DFT (PBEsol) predicts that Ta4ZnTlC2 (space group No. 187) has a unit cell volume of 118.6 Å³ and a number of atoms in the cell of 8. DFT-LDA gives ordered GeSe0.75S0.25 (space group No. 6) a unit cell volume of 165.3 Å³ and a number of atoms in the cell of 8. r2SCAN+D3(BJ) predicts that W2HfMoS4Se4 (space group No. 6) has a unit cell volume of 239.4 Å³, a number of atoms in the cell of 12 and a volume per atom of 19.95 Å³. r2SCAN+rVV10 gives RbCuO (space group No. 63) a volume of the unit cell of 274.6 Å³ and a number of formula units Z of 4. DFT (r2SCAN) gives Cs2AgScF6 (space group No. 225) a volume of the unit cell of 722.0 Å³ and a number of atoms in the cell of 40. DFT (PBE) gives glaserite-type K1.5Na0.5CrO4 a unit cell volume (14 atoms) of 233.8 Å³. PET-MAD-S 1.6 (machine-learned potential) gives W2MoSi6 (space group No. 12) a cell volume V of 239.5 Å³ and a number of atoms in the cell of 18. BLYP predicts that Sr2ZnCuO4 (space group No. 38) (remark: doubtful) has a cell volume V (Z = 2) of 234.7 Å³ and a volume per atom of 14.67 Å³. DFT (r2SCAN) predicts that orthorhombic samarium chromite has a unit cell volume of 226.0 Å³ and a number of formula units Z of 4. MACE-MPA-0 (machine-learned potential) gives ordered W0.25Mo0.75C (space group No. 25) a volume of the unit cell of 82.32 Å³ and a number of atoms in the cell of 8. PBE+D3(BJ) gives WSSe (space group Pm) a cell volume V (12 atoms) of 223.7 Å³. r2SCAN+rVV10 predicts that C19H14N2O3 (space group No. 2) has a cell volume (Z = 2) of 702.2 Å³. DFT (PBEsol) gives yttrium oxyselenide (Y2O2Se) (space group No. 164) a cell volume of 84.33 Å³, a number of formula units Z of 1 and a volume per atom of 16.87 Å³. DFT (PBEsol) predicts that Cu3AgGe2S6 (space group P1) has a unit-cell volume of 225.9 Å³, a number of atoms in the cell of 12 and a volume per atom of 18.83 Å³. optB88-vdW gives WMoTe2S2 (space group No. 156) a cell volume of 133.0 Å³ and a number of formula units Z of 1. DFT (PBEsol) gives tetragonal potassium azide a volume of the conventional unit cell (16 atoms) of 259.0 Å³. hybrid DFT (HSE06) predicts that ordered Ta0.5Nb1.5PN (space group No. 8) has a volume of the conventional unit cell of 211.8 Å³, a number of atoms in the cell of 16 and a volume per atom of 13.24 Å³. DFT (PBEsol) gives AuSb7Te2 (space group No. 166) a volume of the conventional unit cell (hexagonal axes) of 834.3 Å³ and a number of atoms in the cell of 30. DFT (r2SCAN) predicts that Pd6Pt3Zn (space group No. 11) has a volume of the unit cell (Z = 2) of 296.2 Å³. DFT (r2SCAN) gives niobium phosphide (NbP) (space group No. 187) a unit cell volume of 32.04 Å³, a number of formula units Z of 1 and a volume per atom of 16.02 Å³. DFT (r2SCAN) predicts that BaRhIn4 (space group No. 51) has a cell volume V (12 atoms) of 307.3 Å³. rev-vdW-DF2 gives Pt2Al3 (space group No. 139) a volume of the unit cell (Z = 2) of 149.2 Å³ and a volume per atom of 14.92 Å³. r2SCAN+rVV10 gives Pb4S2SeTe (space group No. 6) a volume of the conventional unit cell of 238.8 Å³ and a number of formula units Z of 1. hybrid DFT (HSE06) predicts that CrRh2 (space group No. 62) has a volume of the conventional unit cell (12 atoms) of 151.9 Å³ and a volume per atom of 12.66 Å³.